According to DFT-r2SCAN, SnAuCa [Imm2, #44] has a colour CIELAB (L*) of 78, a colour CIELAB (a*) of -1, a colour CIELAB (b*) of 0.00 and a colour CIELAB (C*) of 1.
At the DFT-r2SCAN level, MnWNb2 [P4/mmm, #123] shows a states at Fermi level with spin-orbit coupling of 0.58 per eV per atom and a cohesive energy with spin-orbit coupling of 5.84 eV/atom.
According to HSE06+BSE, PdCs2H4 [P4_2/mnm, #136] (+3.6% uniaxial deformation along [001]) has an energy of the lowest bright exciton of 3.023 eV.
At the DD-RSH-CAM level, F on Se's site in Ba6Te3SeS2 [C2/m] shows a transition level above valence band (+1/0) of 2.84 eV and a transition level below conduction band (+1/0) of 0.04 eV.
At the r²SCAN+rVV10 level, B:H glass (41 at.% H, 1.820 g/cc) (remark: a learned potential made the glass; the glass is under strong stress) shows a Cahill-Pohl minimum thermal conductivity at 300 K of 2.0 W/(m K), a Cahill-Pohl minimum thermal conductivity at high temperature of 3.7 W/(m K), a longitudinal speed of sound of 10.5 km/s and a transverse speed of sound of 5.97 km/s.
According to DFT-HSE06, a (10-10)-oriented TiK2F6 surface [P-3m1, #164] (outermost layer K, subsurface F, from the bulk band edges) has a surface electron affinity of 1.86 eV.
According to DFT-r2SCAN, NbVFe [Imma] has a permittivity at 633 nm (ε1) of 4.6 and a permittivity at 633 nm (ε2) of 37.
According to DFT-r2SCAN, Sc2AgS [Cmcm] has a bulk modulus of 94 GPa.